DFT results

r2SCAN meta-GGA predicts that Ba3Cu2O5 (P-1) has a unit-cell volume (10 atoms) of 168.2 Å³.
r2SCAN meta-GGA gives La3S2Te (P-3m1) a unit-cell volume (6 atoms) of 169.5 Å³ and a volume per atom of 28.24 Å³.
r2SCAN meta-GGA gives AsCoHLa (P4/nmm) a unit-cell volume of 129.0 Å³ and a number of atoms in the cell of 8.
r2SCAN meta-GGA predicts that TiNbN2 (I41/amd) has a unit-cell volume of 162.6 Å³ and a number of atoms in the cell of 16.
DFT (PBEsol) gives In2NP (P3m1) a unit-cell volume (4 atoms) of 80.19 Å³.
r2SCAN meta-GGA predicts that BiLuMg2O6 (P-1) has a unit-cell volume (20 atoms) of 255.4 Å³.
r2SCAN meta-GGA gives Zr3Ni4Bi4 (P-43m) a unit-cell volume of 236.7 Å³ and a number of atoms in the cell of 11.
MACE-MPA-0 (machine-learned potential) gives Ba4NbO12Sc2Ta (I4/mmm) a unit-cell volume of 581.3 Å³ and a number of atoms in the cell of 40.